Task: estimate the DFT-r2SCAN result for CsAlTe2 (space group C2/c).
Answer: volume of the unit cell 674.0 Å³ and number of atoms in the cell 16

Task: estimate the HSEsol result for ZrTi3O8 (space group P2/c).
Answer: volume of the unit cell 243.6 Å³ and number of formula units Z 2

Task: estimate the DFT-r2SCAN result for ordered Ti2CS0.5Se0.5 (space group P-6m2).
Answer: unit cell volume (8 atoms) 103.5 Å³

Task: estimate the DFT-r2SCAN result for Lu7Bi8HfO32 (space group I4).
Answer: cell volume V 1204 Å³ and number of atoms in the cell 96

Q: What does PET-OMat-S (machine-learned potential) give for Hf2TiRuO8 (space group C2/m)?
A: The conventional cell volume is 282.8 Å³ and the number of formula units Z is 2.

Task: estimate the r2SCAN+rVV10 result for CsMn2Zn2As3 (space group P4mm).
Answer: unit cell volume (Z = 1) 183.4 Å³

Task: estimate the rVV10 result for ordered In0.25Al0.625Ga0.125Te0.375Se0.125S0.5 (space group Cm).
Answer: unit cell volume (32 atoms) 872.6 Å³

Q: What does r2SCAN+rVV10 give for Cs2NpI5Br (space group I4mm)?
A: The cell volume V is 797.6 Å³ and the number of formula units Z is 2.

Q: What does DFT-r2SCAN give for Ti4MoGeSi2 (space group Cmmm)?
A: The volume of the conventional unit cell (Z = 4) is 478.0 Å³.

Q: What does PET-OMat-S (machine-learned potential) give for manganese tetraboride (space group Immm)?
A: The unit cell volume (Z = 2) is 72.85 Å³.

Q: What does DFT-PBEsol give for Sc4ZrRu5 (space group P4/mmm)?
A: The conventional cell volume is 160.9 Å³, the number of atoms in the cell is 10 and the volume per atom is 16.09 Å³.

Q: What does DFT-r2SCAN give for cesium hexafluorotitanate(IV) (space group Fm-3m)?
A: The cell volume V (36 atoms) is 732.0 Å³.

Task: estimate the SOGGA result for pseudobrookite-type Sc2TiO5.
Answer: unit-cell volume 395.2 Å³, number of atoms in the cell 32 and volume per atom 12.35 Å³

Q: What does DFT-r2SCAN give for CoIn3 (space group P4_2/mnm)?
A: The volume of the unit cell (Z = 4) is 327.8 Å³.

Q: What does r2SCANh give for rhombohedral barium cerium oxide (space group R-3c)?
A: The volume of the unit cell (hexagonal axes) is 510.9 Å³ and the number of atoms in the cell is 30.

Task: estimate the DFT-r2SCAN result for PbHg4S4Se (space group R3m).
Answer: conventional cell volume (hexagonal axes) 848.4 Å³, number of atoms in the cell 30 and volume per atom 28.28 Å³